Computed values

[HSE06 + spin-orbit coupling] AlAs₁₋ₓSbₓ (x = 0.3125)/GaAs heterostructure, pseudomorphic on GaAs(001): conduction band offset Ec(GaAs) − Ec(AlAs₀.₆₈₇₅Sb₀.₃₁₂₅) = -0.0322 eV, valence band offset Ev(AlAs₀.₆₈₇₅Sb₀.₃₁₂₅) − Ev(GaAs) = 0.0473 eV, calculated band gap of AlAs₀.₆₈₇₅Sb₀.₃₁₂₅ = 1.29 eV, calculated band gap of GaAs = 1.30 eV
[a dielectric-dependent hybrid + spin-orbit coupling] KTaₓSb₁₋ₓO₃ (x = 0.5)/KTaₓNb₁₋ₓO₃ (x = 0.5) heterostructure, pseudomorphic on SrTiO₃(001) (remark: this method failed a lab check: barrier for electrons): conduction band offset Ec(KTa₀.₅Nb₀.₅O₃) − Ec(KTa₀.₅Sb₀.₅O₃) = -1.624 eV
[HSE06 + spin-orbit coupling] In₀.₁₈₇₅Ga₀.₈₁₂₅As₀.₁₂₅Sb₀.₈₇₅/GaSb heterostructure, pseudomorphic on GaSb(110): conduction band offset Ec(GaSb) − Ec(In₀.₁₈₇₅Ga₀.₈₁₂₅As₀.₁₂₅Sb₀.₈₇₅) = 0.213 eV, valence band offset Ev(In₀.₁₈₇₅Ga₀.₈₁₂₅As₀.₁₂₅Sb₀.₈₇₅) − Ev(GaSb) = -0.008 eV, calculated band gap of In₀.₁₈₇₅Ga₀.₈₁₂₅As₀.₁₂₅Sb₀.₈₇₅ = 0.388 eV, calculated band gap of GaSb = 0.593 eV
[HSE06 + spin-orbit coupling] HgₓZn₁₋ₓSe (x = 0.1875)/MgS₁₋ₓSeₓ (x = 0.5625) heterostructure, pseudomorphic on InP(001): conduction band offset Ec(MgS₀.₄₃₇₅Se₀.₅₆₂₅) − Ec(Hg₀.₁₈₇₅Zn₀.₈₁₂₅Se) = 1.015 eV, valence band offset Ev(Hg₀.₁₈₇₅Zn₀.₈₁₂₅Se) − Ev(MgS₀.₄₃₇₅Se₀.₅₆₂₅) = 1.195 eV, calculated band gap of Hg₀.₁₈₇₅Zn₀.₈₁₂₅Se = 1.519 eV, calculated band gap of MgS₀.₄₃₇₅Se₀.₅₆₂₅ = 3.729 eV
[HSE06 + spin-orbit coupling] InAs/AlₓGa₁₋ₓSb (x = 0.125) heterostructure, pseudomorphic on GaSb(110): conduction band offset Ec(Al₀.₁₂₅Ga₀.₈₇₅Sb) − Ec(InAs) = 1.011 eV, valence band offset Ev(InAs) − Ev(Al₀.₁₂₅Ga₀.₈₇₅Sb) = -0.550 eV, calculated band gap of InAs = 0.253 eV, calculated band gap of Al₀.₁₂₅Ga₀.₈₇₅Sb = 0.714 eV
[HSE06 + spin-orbit coupling] InAs/InₓGa₁₋ₓSb (x = 0.125) heterostructure, pseudomorphic on GaSb(001): conduction band offset Ec(In₀.₁₂₅Ga₀.₈₇₅Sb) − Ec(InAs) = 0.807 eV, valence band offset Ev(InAs) − Ev(In₀.₁₂₅Ga₀.₈₇₅Sb) = -0.616 eV, calculated band gap of InAs = 0.263 eV, calculated band gap of In₀.₁₂₅Ga₀.₈₇₅Sb = 0.453 eV
[HSE06 + spin-orbit coupling] AlₓGa₁₋ₓSb (x = 0.6875)/InAs heterostructure, pseudomorphic on GaSb(001): conduction band offset Ec(InAs) − Ec(Al₀.₆₈₇₅Ga₀.₃₁₂₅Sb) = -1.400 eV, valence band offset Ev(Al₀.₆₈₇₅Ga₀.₃₁₂₅Sb) − Ev(InAs) = 0.327 eV, calculated band gap of Al₀.₆₈₇₅Ga₀.₃₁₂₅Sb = 1.335 eV, calculated band gap of InAs = 0.263 eV
[a dielectric-dependent hybrid + spin-orbit coupling] AgTaO₃/BaₓSr₁₋ₓTiO₃ (x = 0.5) heterostructure, pseudomorphic on GdScO₃(001) (remark: this method failed a lab check: barrier for electrons): conduction band offset Ec(Ba₀.₅Sr₀.₅TiO₃) − Ec(AgTaO₃) = -0.274 eV
[HSE06 + spin-orbit coupling] Si₁₋ₓGeₓ (x = 0.375)/Si heterostructure, pseudomorphic on Si(110): conduction band offset Ec(Si) − Ec(Si₀.₆₂₅Ge₀.₃₇₅) = -0.081 eV, valence band offset Ev(Si₀.₆₂₅Ge₀.₃₇₅) − Ev(Si) = 0.408 eV, calculated band gap of Si₀.₆₂₅Ge₀.₃₇₅ = 0.795 eV, calculated band gap of Si = 1.123 eV
[HSE06 + spin-orbit coupling] InₓGa₁₋ₓSb (x = 0.25)/InₓGa₁₋ₓSb (x = 0.0625) heterostructure, pseudomorphic on In₀.₁₂₅Al₀.₈₇₅Sb(001): conduction band offset Ec(In₀.₀₆₂₅Ga₀.₉₃₇₅Sb) − Ec(In₀.₂₅Ga₀.₇₅Sb) = 0.0251 eV, valence band offset Ev(In₀.₂₅Ga₀.₇₅Sb) − Ev(In₀.₀₆₂₅Ga₀.₉₃₇₅Sb) = -0.0240 eV, calculated band gap of In₀.₂₅Ga₀.₇₅Sb = 0.323 eV, calculated band gap of In₀.₀₆₂₅Ga₀.₉₃₇₅Sb = 0.324 eV
[HSE06 + spin-orbit coupling] In0.1875Ga0.8125As0.5625P0.4375/GaAs on GaAs(001): conduction band offset Ec(GaAs) − Ec(In₀.₁₈₇₅Ga₀.₈₁₂₅As₀.₅₆₂₅P₀.₄₃₇₅) = -0.059 eV, valence band offset Ev(In₀.₁₈₇₅Ga₀.₈₁₂₅As₀.₅₆₂₅P₀.₄₃₇₅) − Ev(GaAs) = -0.159 eV, calculated band gap of In₀.₁₈₇₅Ga₀.₈₁₂₅As₀.₅₆₂₅P₀.₄₃₇₅ = 1.522 eV, calculated band gap of GaAs = 1.304 eV
[a dielectric-dependent hybrid + spin-orbit coupling] β-(AlₓGa₁₋ₓ)₂O₃ (x = 0.375)/β-AlₓIn₁₋ₓGaO₃ (x = 0.75) heterostructure, pseudomorphic on β-Al₀.₇₅Ga₁.₂₅O₃(−201): conduction band offset Ec(β-Al₀.₇₅In₀.₂₅GaO₃) − Ec(β-Al₀.₇₅Ga₁.₂₅O₃) = -0.101 eV, calculated band gap of β-Al₀.₇₅Ga₁.₂₅O₃ = 5.946 eV, calculated band gap of β-Al₀.₇₅In₀.₂₅GaO₃ = 5.620 eV
[HSE06 + spin-orbit coupling] InₓGa₁₋ₓN (x = 0.1875)/InₓGa₁₋ₓN (x = 0.0625) heterostructure, pseudomorphic on GaN(0001): conduction band offset Ec(In₀.₀₆₂₅Ga₀.₉₃₇₅N) − Ec(In₀.₁₈₇₅Ga₀.₈₁₂₅N) = 0.357 eV, calculated band gap of In₀.₁₈₇₅Ga₀.₈₁₂₅N = 2.385 eV, calculated band gap of In₀.₀₆₂₅Ga₀.₉₃₇₅N = 2.962 eV
[a dielectric-dependent hybrid + spin-orbit coupling] KNb0.25Sb0.75O3/K0.5Ag0.5NbO3 on KNb0.25Sb0.75O3(001) (remark: this method failed a lab check: barrier for electrons): conduction band offset Ec(K₀.₅Ag₀.₅NbO₃) − Ec(KNb₀.₂₅Sb₀.₇₅O₃) = 0.210 eV
[HSE06 + spin-orbit coupling] Al0.0625Ga0.9375As0.5625Sb0.4375/Al0.75Ga0.25As0.6875Sb0.3125 on InP(001): conduction band offset Ec(Al₀.₇₅Ga₀.₂₅As₀.₆₈₇₅Sb₀.₃₁₂₅) − Ec(Al₀.₀₆₂₅Ga₀.₉₃₇₅As₀.₅₆₂₅Sb₀.₄₃₇₅) = 0.383 eV, valence band offset Ev(Al₀.₀₆₂₅Ga₀.₉₃₇₅As₀.₅₆₂₅Sb₀.₄₃₇₅) − Ev(Al₀.₇₅Ga₀.₂₅As₀.₆₈₇₅Sb₀.₃₁₂₅) = 0.367 eV, calculated band gap of Al₀.₀₆₂₅Ga₀.₉₃₇₅As₀.₅₆₂₅Sb₀.₄₃₇₅ = 0.764 eV, calculated band gap of Al₀.₇₅Ga₀.₂₅As₀.₆₈₇₅Sb₀.₃₁₂₅ = 1.514 eV
[HSE06 + spin-orbit coupling] ZnS₀.₀₆₂₅Se₀.₈₇₅Te₀.₀₆₂₅/ZnSe heterostructure, pseudomorphic on MgS(001): conduction band offset Ec(ZnSe) − Ec(ZnS₀.₀₆₂₅Se₀.₈₇₅Te₀.₀₆₂₅) = -0.006 eV, valence band offset Ev(ZnS₀.₀₆₂₅Se₀.₈₇₅Te₀.₀₆₂₅) − Ev(ZnSe) = 0.121 eV, calculated band gap of ZnS₀.₀₆₂₅Se₀.₈₇₅Te₀.₀₆₂₅ = 2.209 eV, calculated band gap of ZnSe = 2.323 eV